First-principles data

Task: estimate the r2SCAN+rVV10 result for Ca4BiSbO (space group I4mm, #107) (calculated at 300 K).
Answer: upper cut-off frequency enclosing 50% of the integrated spectral thermal conductivity κ(ω) for 100 nm grains 54 cm-1 and upper cut-off frequency enclosing 90% of the integrated spectral thermal conductivity κ(ω) for 100 nm grains 283 cm-1

Task: estimate the r²SCAN result for CaP2 (space group P21/c).
Answer: maximum polar LO phonon wavenumber 439 cm-1

Q: What does r2SCAN+U give for NiFe3V2(PO4)6 (space group P1, #1)?
A: The VB effective density of states at room temperature is 7.3e+20 cm⁻³, the spacing between the uppermost valence band and the next one of like spin is 0.12 eV and the separation of the valence-band edges of the two spin channels is 0.22 eV.

Q: What does r²SCAN give for HfCrPt4 (space group Pmmm, #47) (remark: not the ground state; doubtful)?
A: The lowest Γ-point phonon frequency excluding acoustic modes (imaginary reported as negative) is 48.68 cm-1.

Q: What does r2SCAN+rVV10 give for LiAgCeBr6 (space group P-31c, #163)?
A: The cell volume per atom is 28.7 Å³/atom.

Q: What does r²SCAN give for ordered In0.25Ga0.75N (space group P-43m, #215) (remark: signs depend on the cell's orientation)?
A: The r41 is 0.81 pm/V.

Task: estimate the HSE06 result for La6PtSe3S2 (space group C2/m).
Answer: computed band-gap energy (incl. SOC) 0.00 eV

Task: estimate the MS-PBEl result for CsRbAg2Cd2Se4 (space group P-4m2, #115) ((1,1) superlattice) (remark: doubtful: it includes the strain energy of another functional's geometry).
Answer: ΔH_f -0.68 eV atom⁻¹

Task: estimate the r²SCAN result for a neutral Se vacancy in Ti4MoSe4 (space group I4/m) (Se-rich).
Answer: energy of formation 3.93 eV

Task: estimate the r2SCAN+rVV10 result for gamma-PdCl2.
Answer: elastic constant C11 31.6 GPa, elastic constant C12 15.4 GPa, elastic constant C13 29.1 GPa, elastic constant C22 27.0 GPa, elastic constant C23 21.6 GPa and elastic constant C33 122 GPa

Q: What does r²SCAN give for W2Co3Rh3 (space group Pm, #6)?
A: The elastic constant C46 is 1.9 GPa.

Q: What does r²SCAN give for Ba2GeSi7O18 (space group P1, #1)?
A: The cell volume per atom is 15.0 Å³/atom.